Calculated properties

Task: estimate the PBE result for tetragonal NbTaO5 (No. 107).
Answer: cell volume V 265.9 Å³ and number of formula units Z 2

Q: What does SevenNet-0 (machine-learned potential) give for tetragonal SnCd4S3Te2 (No. 107) (remark: doubtful: it relaxed to a cell whose proportions differ from the given one's by over 8%)?
A: The cell volume V (20 atoms) is 515.3 Å³.

Task: estimate the r2SCAN result for triclinic ZrBe8Cd15O24 (No. 1).
Answer: cell volume V (Z = 1) 582.7 Å³

Task: estimate the r2SCAN+rVV10 result for tetragonal NbLaCa2O6 (No. 87).
Answer: cell volume V 287.1 Å³, number of atoms in the cell 20 and volume per atom 14.36 Å³

Task: estimate the r2SCAN+U result for monoclinic UFeSr2O6 (No. 14).
Answer: cell volume V 275.8 Å³ and number of formula units Z 2

Q: What does r2SCAN+rVV10 give for triclinic TaY2Te5 (No. 2)?
A: The cell volume V (16 atoms) is 524.5 Å³.

Task: estimate the r2SCAN result for NiAs-type TiSb.
Answer: cell volume V (Z = 2) 88.28 Å³

Task: estimate the LDA result for triclinic Zn2CdMgO4 (No. 1).
Answer: cell volume V 314.8 Å³, number of formula units Z 3 and volume per atom 13.12 Å³

Q: What does r2SCAN+D3(BJ) give for Pd2S3 (Pmmn)?
A: The cell volume V is 210.7 Å³, the number of formula units Z is 2 and the volume per atom is 21.07 Å³.

Task: estimate the r2SCAN result for orthorhombic Ag2IrCa3 (No. 65).
Answer: cell volume V 550.3 Å³ and number of formula units Z 4

Task: estimate the LDA result for trigonal Ga2SrH2 (No. 164).
Answer: cell volume V 72.04 Å³, number of formula units Z 1 and volume per atom 14.41 Å³

Q: What does PET-MAD-S 1.6 (machine-learned potential) give for Ga3P2As (I-4m2)?
A: The cell volume V is 252.7 Å³ and the number of atoms in the cell is 12.

Q: What does HSE06 give for CrP (Cmcm)?
A: The cell volume V is 89.95 Å³ and the number of formula units Z is 4.

Task: estimate the PET-OMat-S (machine-learned potential) result for CuCo3 (R-3m).
Answer: cell volume V (hexagonal axes, Z = 3) 133.1 Å³

Q: What does PBE give for orthorhombic Cd2BaP2 (No. 58)?
A: The cell volume V is 286.9 Å³ and the number of formula units Z is 2.

Task: estimate the HSE12s result for tetragonal Ga6AuLa (No. 123).
Answer: cell volume V (8 atoms) 159.5 Å³

Task: estimate the LDA result for cubic NbC (No. 221).
Answer: cell volume V 79.67 Å³ and number of formula units Z 3

Q: What does r2SCAN give for Ba3RuFe2O9 (P-3m1)?
A: The cell volume V (Z = 1) is 190.6 Å³.

Task: estimate the PBE result for orthorhombic AgNb (No. 51).
Answer: cell volume V (Z = 2) 70.32 Å³

Q: What does WC give for Hg2MgZnSe4 (I-4)?
A: The cell volume V (16 atoms) is 429.6 Å³.

Q: What does vdW-DF give for rhombohedral In2S3 (No. 166)?
A: The cell volume V (hexagonal axes, Z = 3) is 375.2 Å³.

Q: What does SevenNet-0 (machine-learned potential) give for Nb2CGa MAX phase (No. 194)?
A: The cell volume V is 118.3 Å³, the number of atoms in the cell is 8 and the volume per atom is 14.79 Å³.

Q: What does r2SCAN give for monoclinic Pu2AgLiS4 (No. 10)?
A: The cell volume V (8 atoms) is 174.3 Å³.

Q: What does MACE-MPA-0 (machine-learned potential) give for rhombohedral Zn4PbSeTe4 (No. 160)?
A: The cell volume V (hexagonal axes) is 941.8 Å³, the number of atoms in the cell is 30 and the volume per atom is 31.39 Å³.